Calculations on xenotime terbium orthophosphate with LDA (remark: the highest polar mode's) yield a TO(Γ) frequency of 1060 1/cm.